Task: estimate the r2SCAN+rVV10 result for amorphous Si41Se59 (remark: a learned potential made the glass).
Answer: harmonic phonon specific heat at 500 K 0.408 J/g·K and harmonic phonon specific heat at 600 K 0.414 J/g·K

Task: estimate the r2SCAN+rVV10 result for a-Si0.45Al0.23Zn0.21Ba0.11O1.565 (remark: a learned potential made the glass).
Answer: harmonic phonon specific heat at 500 K 0.730 J/g·K and harmonic phonon specific heat at 600 K 0.769 J/g·K

Task: estimate the r2SCAN+rVV10 result for glassy Sn21.5In8.9Mg6.7O63 (remark: a learned potential made the glass).
Answer: harmonic phonon specific heat at 100 K 0.163 J/g·K, harmonic phonon specific heat at 150 K 0.248 J/g·K, harmonic phonon specific heat at 200 K 0.315 J/g·K, harmonic phonon specific heat at 250 K 0.365 J/g·K, harmonic phonon specific heat at 300 K 0.401 J/g·K and harmonic phonon specific heat at 400 K 0.446 J/g·K

Q: What does r2SCAN+rVV10 give for a-Sn0.57Zn0.27Mg0.16O1.57 (remark: a learned potential made the glass)?
A: The harmonic phonon specific heat at 500 K is 0.503 J/g·K and the harmonic phonon specific heat at 600 K is 0.519 J/g·K.

Q: What does r2SCAN+rVV10 give for a-Sn0.36In0.35Zr0.17Zn0.12O1.705 (remark: a learned potential made the glass)?
A: The harmonic phonon specific heat at 500 K is 0.456 J/g·K and the harmonic phonon specific heat at 600 K is 0.470 J/g·K.

Task: estimate the r2SCAN+rVV10 result for a-SiOxNy (O:N = 25:75) (remark: a learned potential made the glass).
Answer: harmonic phonon specific heat at 100 K 0.172 J/g·K, harmonic phonon specific heat at 150 K 0.321 J/g·K, harmonic phonon specific heat at 200 K 0.462 J/g·K, harmonic phonon specific heat at 250 K 0.585 J/g·K, harmonic phonon specific heat at 300 K 0.691 J/g·K and harmonic phonon specific heat at 400 K 0.850 J/g·K

Task: estimate the r²SCAN result for amorphous Fe75B20Ni5 (remark: a learned potential made the glass).
Answer: harmonic phonon specific heat at 500 K 0.501 J/g·K and harmonic phonon specific heat at 600 K 0.510 J/g·K

Task: estimate the r2SCAN+rVV10 result for amorphous Hf74La26 oxynitride with 41% N (remark: a learned potential made the glass).
Answer: harmonic phonon specific heat at 500 K 0.300 J/g·K and harmonic phonon specific heat at 600 K 0.309 J/g·K

Q: What does r2SCAN+rVV10 give for a-SiBaBLaOxNy (Si:Ba:B:La = 84:6:5:5, O:N = 78:22) (remark: a learned potential made the glass)?
A: The harmonic phonon specific heat at 100 K is 0.221 J/g·K, the harmonic phonon specific heat at 150 K is 0.344 J/g·K, the harmonic phonon specific heat at 200 K is 0.450 J/g·K, the harmonic phonon specific heat at 250 K is 0.539 J/g·K, the harmonic phonon specific heat at 300 K is 0.615 J/g·K and the harmonic phonon specific heat at 400 K is 0.729 J/g·K.

Q: What does r2SCAN+rVV10 give for amorphous Si73Al27 oxynitride with 62% N (remark: a learned potential made the glass)?
A: The harmonic phonon specific heat at 100 K is 0.192 J/g·K, the harmonic phonon specific heat at 150 K is 0.348 J/g·K, the harmonic phonon specific heat at 200 K is 0.491 J/g·K, the harmonic phonon specific heat at 250 K is 0.614 J/g·K, the harmonic phonon specific heat at 300 K is 0.717 J/g·K and the harmonic phonon specific heat at 400 K is 0.870 J/g·K.

Q: What does r2SCAN+rVV10 give for a-Hf0.55Al0.45O1.775 (remark: a learned potential made the glass)?
A: The harmonic phonon specific heat at 100 K is 0.130 J/g·K, the harmonic phonon specific heat at 150 K is 0.204 J/g·K, the harmonic phonon specific heat at 200 K is 0.267 J/g·K, the harmonic phonon specific heat at 250 K is 0.317 J/g·K, the harmonic phonon specific heat at 300 K is 0.354 J/g·K and the harmonic phonon specific heat at 400 K is 0.404 J/g·K.

Task: estimate the r2SCAN+rVV10 result for amorphous Ti74Nb20Bi6 oxide (remark: a learned potential made the glass).
Answer: harmonic phonon specific heat at 100 K 0.212 J/g·K, harmonic phonon specific heat at 150 K 0.336 J/g·K, harmonic phonon specific heat at 200 K 0.435 J/g·K, harmonic phonon specific heat at 250 K 0.509 J/g·K, harmonic phonon specific heat at 300 K 0.564 J/g·K and harmonic phonon specific heat at 400 K 0.635 J/g·K

Task: estimate the r2SCAN+rVV10 result for a-C84O7Si9 (ρ = 2.307 g/cm³) (remark: a learned potential made the glass).
Answer: harmonic phonon specific heat at 500 K 1.19 J/g·K and harmonic phonon specific heat at 600 K 1.33 J/g·K

Task: estimate the r2SCAN+rVV10 result for a-Si0.64B0.26La0.1O1.82 (remark: a learned potential made the glass).
Answer: harmonic phonon specific heat at 500 K 0.855 J/g·K and harmonic phonon specific heat at 600 K 0.914 J/g·K

Task: estimate the r2SCAN+rVV10 result for a-HfScZrOxNy (Hf:Sc:Zr = 64:28:8, O:N = 78:22) (remark: a learned potential made the glass).
Answer: harmonic phonon specific heat at 100 K 0.130 J/g·K, harmonic phonon specific heat at 150 K 0.196 J/g·K, harmonic phonon specific heat at 200 K 0.249 J/g·K, harmonic phonon specific heat at 250 K 0.288 J/g·K, harmonic phonon specific heat at 300 K 0.316 J/g·K and harmonic phonon specific heat at 400 K 0.352 J/g·K

Q: What does r2SCAN+rVV10 give for a-Ti0.61Pb0.39O1.61 (remark: a learned potential made the glass)?
A: The harmonic phonon specific heat at 100 K is 0.174 J/g·K, the harmonic phonon specific heat at 150 K is 0.247 J/g·K, the harmonic phonon specific heat at 200 K is 0.302 J/g·K, the harmonic phonon specific heat at 250 K is 0.343 J/g·K, the harmonic phonon specific heat at 300 K is 0.373 J/g·K and the harmonic phonon specific heat at 400 K is 0.411 J/g·K.

Task: estimate the r2SCAN+rVV10 result for a-SiLaOxNy (Si:La = 63:37, O:N = 40:60) (remark: a learned potential made the glass).
Answer: harmonic phonon specific heat at 100 K 0.171 J/g·K, harmonic phonon specific heat at 150 K 0.257 J/g·K, harmonic phonon specific heat at 200 K 0.329 J/g·K, harmonic phonon specific heat at 250 K 0.388 J/g·K, harmonic phonon specific heat at 300 K 0.437 J/g·K and harmonic phonon specific heat at 400 K 0.507 J/g·K

Q: What does r2SCAN+rVV10 give for glassy In26.8Si11O62.2 (remark: a learned potential made the glass)?
A: The harmonic phonon specific heat at 100 K is 0.183 J/g·K, the harmonic phonon specific heat at 150 K is 0.264 J/g·K, the harmonic phonon specific heat at 200 K is 0.328 J/g·K, the harmonic phonon specific heat at 250 K is 0.376 J/g·K, the harmonic phonon specific heat at 300 K is 0.413 J/g·K and the harmonic phonon specific heat at 400 K is 0.464 J/g·K.

Task: estimate the r2SCAN+rVV10 result for a-Ga25Ge40Se35 (remark: a learned potential made the glass).
Answer: harmonic phonon specific heat at 500 K 0.329 J/g·K and harmonic phonon specific heat at 600 K 0.332 J/g·K

Task: estimate the r2SCAN+rVV10 result for a-AlMgBOxNy (Al:Mg:B = 68:23:9, O:N = 91:9) (remark: a learned potential made the glass).
Answer: harmonic phonon specific heat at 500 K 1.05 J/g·K and harmonic phonon specific heat at 600 K 1.10 J/g·K

Task: estimate the r2SCAN+rVV10 result for amorphous Ge23Sb18Si18Se41 (remark: a learned potential made the glass).
Answer: harmonic phonon specific heat at 500 K 0.318 J/g·K and harmonic phonon specific heat at 600 K 0.321 J/g·K

Q: What does r2SCAN+rVV10 give for a-B–C–H (40 at.% B, 55 at.% C and 5 at.% H, ρ = 2.449 g/cm³) (remark: a learned potential made the glass)?
A: The harmonic phonon specific heat at 500 K is 1.49 J/g·K and the harmonic phonon specific heat at 600 K is 1.66 J/g·K.

Task: estimate the r²SCAN result for B18Co82 amorphous alloy (remark: a learned potential made the glass).
Answer: harmonic phonon specific heat at 100 K 0.227 J/g·K, harmonic phonon specific heat at 150 K 0.320 J/g·K, harmonic phonon specific heat at 200 K 0.374 J/g·K, harmonic phonon specific heat at 250 K 0.408 J/g·K, harmonic phonon specific heat at 300 K 0.430 J/g·K and harmonic phonon specific heat at 400 K 0.456 J/g·K

Task: estimate the r2SCAN+rVV10 result for amorphous carbon-hydrogen (70 at.% C and 30 at.% H, ρ = 2.675 g/cm³) (remark: a learned potential made the glass; the glass is under strong stress).
Answer: harmonic phonon specific heat at 100 K 0.0772 J/g·K, harmonic phonon specific heat at 150 K 0.201 J/g·K, harmonic phonon specific heat at 200 K 0.360 J/g·K, harmonic phonon specific heat at 250 K 0.540 J/g·K, harmonic phonon specific heat at 300 K 0.728 J/g·K and harmonic phonon specific heat at 400 K 1.09 J/g·K